Computed values

Compound  Symmetry  Method  4d orbital population per Pd atom (occupied states)  Normalized first moment of the occupied Pd 4d projected density of states about the VBM [eV]  2p orbital population per O atom (occupied states)  Normalized first moment of the occupied O 2p projected density of states about the VBM [eV]
PdMnBi2O6  R3, no. 146  r2SCAN+U  8.0  -4.02  5.0  -3.75